TcGe2 in #12, dilute Ga impurity / r²SCAN / solution energy of Ga: 0.24 eV / ΔH_sol(Ga) at saturation: 0.41 eV / relaxation volume of the Ga solute: 0.1 Å^3 / enthalpy of solution at saturation relative to that from the pure element: 0.17 eV